Computed values

| Compound | Symmetry | System | Method | Remark | Result |
|---|---|---|---|---|---|
| monoclinic TlCuAlF<sub>6</sub> | C2, No. 5 | - | DFT (r2SCAN) | - | net spin moment 0.11 μB per atom |
| tetragonal Cs<sub>2</sub>CuBr<sub>7</sub> | I4/mmm, No. 139 | - | r²SCAN+rVV10 | - | C11 28.6 GPa; C12 22.0 GPa; C13 3.1 GPa; C33 38.0 GPa; C44 5.0 GPa; C66 15.7 GPa |
| rhombohedral HfTaCoNiSi<sub>2</sub> | R3m, No. 160 | temperature: 300 | DFT (r2SCAN) | - | κ<sub>L</sub> along c at 300 K (r2SCAN-BTE) 22.79 W/(m·K) |
| orthorhombic LaGaOS<sub>2</sub> | Pbcm, No. 57 | interstitial hydrogen atom | hybrid DFT (HSE06) | - | trap level E<sub>t</sub> − E<sub>v</sub> (-/+) 2.05 eV; trap depth E<sub>c</sub> − E<sub>t</sub> (-/+) 0.99 eV |
| Ti6In2C | Fm-3m | - | DFT (r2SCAN) | - | per-atom electron population of the occupied Ti(3d) states 2.9; mean energy of the filled titanium 3d states measured from the Fermi level -1.59 eV; per-atom electron population of the occupied In(5s) states 1.2; mean energy of the filled indium 5s states measured from the Fermi level -6.41 eV; per-atom electron population of the occupied In(5p) states 2.8; mean energy of the filled indium 5p states measured from the Fermi level -2.40 eV |
| monoclinic Sr<sub>5</sub>SnSe<sub>6</sub> | C2/m, No. 12 | - | r²SCAN+rVV10 | - | averaged Sr self-IFC 77 N/m; averaged Sn self-IFC 44 N/m; averaged Se self-IFC 71 N/m |
| Zr6NbS8 | Fm-3m | - | DFT (r2SCAN) | - | atomic volume 18.5 Å³/atom |
| triclinic C<sub>13</sub>H<sub>14</sub>FNO<sub>6</sub> | P-1, No. 2 | - | r²SCAN+rVV10 | - | conduction-band effective mass 9.10 mₑ |
| K2Cr2O7 | C2/c | - | DFT (r2SCAN) | - | C46 -2.5 GPa |
| (131)-oriented orthorhombic LaPt<sub>2</sub>Si surface | Cmcm, No. 63 | - | DFT (r2SCAN) | - | electron work function 3.71 eV |
| Rb2Pd3US6 | Fmmm, no. 69 | - | DFT (r2SCAN) | - | B/G 2.64; longitudinal sound velocity 2.98 km s⁻¹; S-wave velocity V<sub>S</sub> 1.50 km s⁻¹; average speed of sound 1.68 km s⁻¹; θ<sub>Debye</sub> 170 K; minimum lattice thermal conductivity 0.38 W/(m·K) |
| WIr contact to GaP(001) | - | - | DFT (r2SCAN) | - | specific interface energy γ<sub>i</sub> 1.14 J m-2 |
| triclinic Rb<sub>2</sub>H<sub>7</sub>P<sub>3</sub>O<sub>9</sub> | P-1, No. 2 | - | DFT (r2SCAN) | - | average Bader charge of Rb 0.91 e; average Bader charge of H 0.13 e; average Bader charge of P 3.66 e; average Bader charge of O -1.52 e |
| tetragonal La<sub>3</sub>Pd<sub>12</sub>Sn | P4/mmm, No. 123 | - | DFT (r2SCAN) | - | L* 75; CIELAB a* 0.00; color parameter b* -2; C* (CIELAB color) 2 |
| L12 PtCu<sub>3</sub> | - | - | DFT (r2SCAN) | - | plasma frequency ω<sub>p</sub> 6.8 eV; v<sub>F</sub>,rms 0.74 ×10⁶ m/s; Fermi-level density of states g(E<sub>F</sub>) summed over spin 0.41 per eV per atom; electron-phonon coupling strength 0.13; transport e-ph coupling strength (λ<sub>tr</sub>) 0.14; phonon energy ħω where cumulative λ<sub>tr</sub>(ω) reaches λ<sub>tr</sub>/2 16 meV |
| orthorhombic Co<sub>2</sub>PtCu | Pmmm, No. 47 | - | DFT (LDA) | - | bulk elastic modulus 249 GPa |
| cubic NbFeIrAl | F-43m, No. 216 | - | DFT (r2SCAN) | - | real permittivity ε′ at 633 nm 13; ε″(633 nm) 22 |
| tetragonal ZnIn<sub>2</sub>SnP<sub>4</sub> | I-4, No. 82 | - | a fit to the RPA's screening (on r²SCAN's bands) | - | inverse screening length 1.20 Å⁻¹ |
| SnV3O9 | Cc | - | r²SCAN+U | - | net spin moment 0.08 μB per atom |
| cubic CoSe<sub>2</sub> | - | - | DFT (r2SCAN) | without LO-TO splitting | top zone-centre optical mode 241 cm^-1 |
| C28H32CdN2O4P2S4 | P-1 | - | r²SCAN+rVV10 | - | electric field gradient V<sub>zz</sub> at N -7.65 ×10²¹ V/m²; η<sub>Q</sub>(N) 0.27; magnitude of e²qQ/h at the N site 3.78 MHz; maximum nitrogen nuclear quadrupole resonance (NQR) frequency 3.09 MHz; electric field gradient V<sub>zz</sub> at Cd 3.12 ×10²¹ V/m²; η<sub>Q</sub>(Cd) 0.35 |
| rhombohedral Sc<sub>2</sub>MoS | R-3m, No. 166 | - | DFT-PBEsol | - | net spin moment 0.14 μB per atom |
| tetragonal Cs<sub>2</sub>NbCl<sub>5</sub>F | I4mm, No. 107 | - | r²SCAN+rVV10 | - | in-plane (ab) hole effective mass 37 mₑ; c-axis hole effective mass 30 mₑ |
| BeAs2 | P21/c | at 600 K | DFT (r2SCAN) | - | phonon thermal conductivity along the a axis 14 W/(m·K); κ<sub>ph</sub> ∥ b 16 W/(m·K); phonon thermal conductivity parallel to c 23 W/(m·K) |